According to derived from AMSET without the carriers' screening of phonons (r²SCAN's bands fitted to HSE06's, with spin-orbit coupling), and from the phonons' Boltzmann equation (r²SCAN+rVV10), chalcopyrite magnesium germanium arsenide has a ZT at optimal n-type doping (T = 300 K, calculated κ_L) of 0.0152.